Zn₄PbS₄Te [#44] | PET-OMat-S (machine-learned potential) | unit cell volume: 488.0 Å³ | number of formula units Z: 2
Be₂NaF₅ [#5] | r2SCAN+rVV10 | unit-cell volume: 189.6 Å³ | number of formula units Z: 2
YMn2Ga5 [I4/mmm] | DFT (r2SCAN) | volume of the conventional unit cell (Z = 2): 267.0 Å³
sulfur hexachloride (SCl₆) [#229] | r2SCAN+rVV10 | unit cell volume: 354.5 Å³ | number of formula units Z: 2